Calculated properties

According to r2SCAN+rVV10, litharge (plumbous oxide) (at T = 600 K) has a lattice contribution to the thermal conductivity of 3.4 W m-1 K-1, a lattice thermal conductivity κ<sub>pure</sub> of isotopically pure material of 3.4 W m-1 K-1, a phonon thermal conductivity for a grain size of 100 nm of 2.9 W m-1 K-1, a phononic thermal diffusivity of 1.7 mm²/s, a C<sub>V</sub> of 2.02 MJ/(m³ K) and an anharmonic phonon line width in % of frequency (heat-capacity-weighted average) of 7.2.

According to r2SCAN+rVV10 with HSE06 band edges, substitutional F on the S site in InAsS<sub>4</sub> (I-4, tetragonal) (Δμ at the growth limit of lowest defect ΔH<sub>f</sub>) has a defect formation energy at mid-gap of 1.23 eV.

At the r²SCAN level, a (001)-oriented wolframite indium orthoniobate surface (top layer O, then O and InNb) shows an outward displacement of the outermost O atoms relative to the slab centre of -0.12 Å.

At the GGA-PBEsol level, PtCoRuTa (Pmmm, orthorhombic) shows an E<sub>f</sub> of -0.45 eV per atom.